DFT results

## TiW in No. 227
the RPA on formation and cohesion (on r2SCAN's orbitals) results
RPA-calculated E<sub>form</sub>: 0.02 eV/atom
RPA cohesive energy: 6.49 eV/atom

## CaIn in No. 221
the RPA on formation and cohesion (on r2SCAN's orbitals) results
remark: from fcc In
RPA-calculated E<sub>form</sub>: -0.441 eV/atom